formula & space group & method & remark & result \\
\hline
hexagonal PtTc$_3$ & P6$_3$/mmc & DFT (r2SCAN) & - & conventional cell volume 114.8 Å³; number of atoms in the cell 8; volume per atom 14.35 Å³ \\
tetragonal GeS$_2$ & I$\bar{4}$2d & r²SCAN+rVV10 & - & unit-cell volume 279.7 Å³; number of atoms in the cell 12 \\
PoCl3F & C2/m & r²SCAN+rVV10 & - & cell volume V 538.6 Å³; number of formula units Z 4 \\
monoclinic AgPd$_2$Lu & C2/m & DFT (r2SCAN) & - & cell volume V 137.8 Å³; number of formula units Z 2 \\
AgZnBr3 & C2/m & r²SCAN+rVV10 & - & unit cell volume (20 atoms) 550.6 Å³ \\
SnPtSSe3 & Cm & r²SCAN+D3(BJ) & - & unit cell volume (12 atoms) 277.2 Å³ \\
monoclinic HgCu$_2$SiSeS$_3$ & Cm & hybrid DFT (HSE06) & - & cell volume 324.8 Å³; number of atoms in the cell 16 \\
SmRh2 & Fd-3m & r²SCAN+rVV10 & - & volume of the unit cell 425.8 Å³; number of formula units Z 8 \\
hexagonal YbCsS$_2$ & P6$_3$/mmc & DFT (PBEsol) & - & volume of the conventional unit cell (8 atoms) 215.0 Å³ \\
rhombohedral NiZrGe & R3m & DFT (PBE) & - & conventional cell volume (hexagonal axes, Z = 9) 446.0 Å³ \\
trigonal Te & P3$_1$21 & PBEsol+D3 & doubtful: it relaxed to a cell whose proportions differ from the given one's by over 8% & volume of the conventional unit cell 93.68 Å³; number of atoms in the cell 3 \\
RuSb2Te & P-1 & r²SCAN+rVV10 & - & volume of the conventional unit cell 402.2 Å³; number of atoms in the cell 16 \\
monoclinic GaInSiO$_4$ & C2/m & DFT (r2SCAN) & - & conventional cell volume (28 atoms) 405.1 Å³; volume per atom 14.47 Å³ \\
YbMgSn & P-62m & SevenNet-l3i5 (machine-learned potential) & - & conventional cell volume 240.1 Å³; number of formula units Z 3; volume per atom 26.68 Å³ \\
triclinic AlAg$_2$SiO$_4$ & P1 & DFT (r2SCAN) & - & unit cell volume (16 atoms) 222.6 Å³; volume per atom 13.91 Å³ \\
In2AlAs3 & P3m1 & DFT (PBEsol) & - & volume of the conventional unit cell 158.0 Å³; number of formula units Z 1 \\